Calculated properties

Co4GeSi3 (space group R3) by PET-OMat-S (machine-learned potential) → cell volume (hexagonal axes) 270.1 Å³, number of formula units Z 3
Al2Au2Pa (space group I4/mmm) by PBEsol → cell volume (10 atoms) 192.4 Å³
CaSiAs2S6 (space group Cm) by r²SCAN → cell volume V 543.2 Å³, number of formula units Z 2
Cu2P2O7 (space group P21/c) by r²SCAN → unit cell volume 237.5 Å³, number of atoms in the cell 22
Zn4S3Se (space group P3m1) by Stillinger-Weber (force field) → conventional cell volume 164.8 Å³, number of formula units Z 1
MoSeTe (space group P-6m2) by optB88-vdW → unit cell volume (Z = 2) 145.5 Å³
MgSc2GeP4 (space group R-3m) by r2SCAN+rVV10 → unit cell volume (hexagonal axes) 439.9 Å³, number of formula units Z 3, volume per atom 18.33 Å³
KTi4As5 (space group R-3m) by PBEsol → volume of the unit cell (hexagonal axes) 576.6 Å³, number of formula units Z 3, volume per atom 19.22 Å³
SnCdRbCsCl6 (space group R3) by r²SCAN → unit cell volume (hexagonal axes, 30 atoms) 933.5 Å³
Zn4PbTe2Se3 (space group Cm) by HSE06 → volume of the conventional unit cell 557.2 Å³, number of formula units Z 2, volume per atom 27.86 Å³
ordered Cd0.8Zn0.2Te (space group R3m) by r²SCAN → cell volume (hexagonal axes) 1017 Å³, number of atoms in the cell 30
Nb4B3C2 (space group Cmcm) by r²SCAN → unit-cell volume 383.0 Å³, number of atoms in the cell 36, volume per atom 10.64 Å³
copper (Cu) by PBE → unit cell volume (4 atoms) 47.76 Å³, volume per atom 11.94 Å³
Hg3SeS2 (space group Imm2) by r²SCAN → unit cell volume 325.9 Å³, number of atoms in the cell 12, volume per atom 27.16 Å³
BiBa3O (space group Pm-3m) by PET-OMat-S (machine-learned potential) → conventional cell volume (Z = 1) 167.5 Å³
KLaSn2O6 (space group C2/m) by r²SCAN → unit cell volume (Z = 2) 374.6 Å³